DFT results

CdMg4Se5 [P3m1, no. 156], temperature: 900, carriers: electrons, doping: 19 by r2SCAN meta-GGA => ratio of the best axis's peak power factor with electrons at 900 K by AMSET to the worst axis's at that doping 234.5, peak figure of merit with electrons at 900 K for an assumed lattice 0.15, electrons' deformation potential 3.0 eV, electronic permittivity, as AMSET was given it 4.6, static permittivity, as AMSET was given it 7.3, polar phonon's effective energy 37 meV